compound & space group & system & method & remark & result \\
\hline
Al$_{2}$ZnSe$_{4}$ & I$\bar{4}$ & selenium antisite on the aluminum site, at (0, 0, 0.5) on the 2b Wyckoff position & r²SCAN with HSE06 band edges & further charges may be stable & zero-phonon line (ZPL) for hole capture at q = -1 1.77 eV; Franck–Condon relaxation energy on hole trapping by the -1 charge state 0.47 eV; mean phonon energy ħω for hole capture at q = -1 22 meV; classical NMP hole-capture barrier (initial charge state -1) 0.91 eV; PL peak position for radiative hole capture by the -1 charge state 1.30 eV; spectral width of the emission at room temperature (h⁺ capture, initial q = -1) 0.38 eV \\
gittinsite (ZrCaSi$_{2}$O$_{7}$) & - & substitutional nitrogen on the oxygen site, at (0, 0.23, 0.5) on the 2b Wyckoff position & r²SCAN with HSE06 band edges & - & ZPL position for electron capture by a center of charge 0 4.08 eV; Franck–Condon shift for electron capture at charge 0 1.44 eV; ⟨ħω⟩ (e⁻ capture, initial q = 0) 79 meV; lower limit of the Huang-Rhys parameter for electron capture at q = 0 18.3; classical electron capture barrier ΔE$_{b}$ (initial charge 0) 1.20 eV; emission peak energy for radiative electron capture in charge state 0 2.64 eV \\
MgSrBaSi$_{2}$O$_{7}$ & P2$_{1}$ & substitutional europium on the strontium site & r²SCAN with HSE06 band edges & - & zero-phonon line (ZPL) for hole capture at q = 0 3.16 eV; Franck–Condon relaxation energy on hole trapping by the 0 charge state 0.95 eV; mean phonon energy ħω for hole capture at q = 0 56 meV; lower limit on the Huang–Rhys factor for hole capture by a center of charge 0 17.0; classical NMP hole-capture barrier (initial charge state 0) 1.29 eV; PL peak position for radiative hole capture by the 0 charge state 2.21 eV \\
chalcopyrite AlAgSe$_{2}$ & - & selenium antisite on the aluminum site & r²SCAN with HSE06 band edges & - & zero-phonon line (ZPL) for hole capture at q = -1 1.22 eV; Franck–Condon relaxation energy on hole trapping by the -1 charge state 0.23 eV; mean phonon energy ħω for hole capture at q = -1 22 meV; classical NMP hole-capture barrier (initial charge state -1) 1.07 eV; PL peak position for radiative hole capture by the -1 charge state 0.99 eV; spectral width of the emission at room temperature (h⁺ capture, initial q = -1) 0.26 eV \\